Simulation summary

We ran r²SCAN on RhNiLa3 (space group C2/m, no. 12) and found that its ⟨V_Bader⟩(La) is 29.2 Å3, its ⟨V_Bader⟩(Ni) is 24.9 Å3 and its ⟨V_Bader⟩(Rh) is 30.3 Å3.
When Ti2Fe2Ir2InGa (space group P-4m2) is calculated with r²SCAN (remark: metallic, and in good metals electrons carry most of the heat), the K/G is 2.78, the longitudinal sound velocity vL is 4.88 km s⁻¹, the transverse sound velocity is 2.41 km s⁻¹, the mean sound speed is 2.70 km s⁻¹, the characteristic Debye temperature Θ is 329 K and the theoretical minimum κL is 0.90 W m-1 K-1.